First-principles data

C9H12N2O5 (P21) | r2SCAN+rVV10 | energy above the hull (EAH): 265 meV per atom | atomization energy per atom: 4.70 eV atom⁻¹ | density: 1.57 g/cm3
RbLi2PbF5 (P4/mmm) | DFT-r2SCAN | energy above the hull (EAH): 18 meV per atom | atomization energy per atom: 4.13 eV atom⁻¹ | density: 5.34 g/cm3 | heat of formation with spin-orbit effects included: -2.853 eV atom⁻¹
C4H2KN3O (P21/c) | r2SCAN+rVV10 | energy above the hull (EAH): 193 meV per atom | atomization energy per atom: 5.22 eV atom⁻¹ | density: 1.68 g/cm3
BaAgCmSe3 (Cmcm) | r2SCAN+rVV10 | energy above the hull (EAH): 0.0 meV per atom | atomization energy per atom: 4.70 eV atom⁻¹ | density: 7.39 g/cm3 | M_tot: 0.00 μB per formula unit | heat of formation with spin-orbit effects included: -1.748 eV atom⁻¹